First-principles data

crystal; space group; functional; result
NbRhP; Pnma; DFT-r2SCAN; "shear modulus μ 89.3 GPa; elastic modulus (E) 239 GPa; negative ratio of transverse to axial strain 0.34; density ρ 8.85 g/cm^3; B 245 GPa; A^U 0.62"
α-LiGaO2; -; DFT-r2SCAN; "shear modulus μ 88 GPa; elastic modulus (E) 218 GPa"
CuRuO4; Pnc2; DFT-r2SCAN; "shear modulus μ 83 GPa; elastic modulus (E) 216 GPa"
TaCoIr2; P4/mmm; DFT-r2SCAN; "shear modulus μ 160 GPa; elastic modulus (E) 403 GPa"
Mg14ZnNiO16; Pmmm; r2SCAN+U; "shear modulus μ 129 GPa; elastic modulus (E) 309 GPa; negative ratio of transverse to axial strain 0.20; density ρ 4.02 g/cm^3; B 171 GPa; A^U 0.13"
CuVO4; Imma; r2SCAN+rVV10; "shear modulus μ 49.5 GPa; elastic modulus (E) 129 GPa; negative ratio of transverse to axial strain 0.30; density ρ 4.67 g/cm^3; B 74.7 GPa; A^U 9.7"
PtZnAl2; Cmcm; DFT-r2SCAN; "shear modulus μ 47.5 GPa; elastic modulus (E) 124 GPa; negative ratio of transverse to axial strain 0.30; density ρ 8.37 g/cm^3; B 81.3 GPa; A^U 5.0"
YMnCrO6; P-31c; r2SCAN+U; "shear modulus μ 65.7 GPa; elastic modulus (E) 175 GPa; negative ratio of transverse to axial strain 0.33; density ρ 4.79 g/cm^3; B 168 GPa; A^U 1.6"
SrCo3(CO3)4; R3; r2SCAN+U; "shear modulus μ 33.4 GPa; elastic modulus (E) 91.1 GPa; negative ratio of transverse to axial strain 0.37; density ρ 3.94 g/cm^3; B 107 GPa; A^U 2.0"
CoSb2O3Br2; P-1; r2SCAN+U+rVV10; "shear modulus μ 10.6 GPa; elastic modulus (E) 28.3 GPa; negative ratio of transverse to axial strain 0.33; density ρ 5.23 g/cm^3; B 22.1 GPa; A^U 5.2"
Sc2O; P-3m1; DFT-r2SCAN; "shear modulus μ 75.1 GPa; elastic modulus (E) 184 GPa; negative ratio of transverse to axial strain 0.22; density ρ 3.81 g/cm^3; B 112 GPa; A^U 0.39"
HfPd3Au2; Cmmm; DFT-r2SCAN; "shear modulus μ 65.5 GPa; elastic modulus (E) 175 GPa; negative ratio of transverse to axial strain 0.33; density ρ 15 g/cm^3; B 175 GPa; A^U 0.38"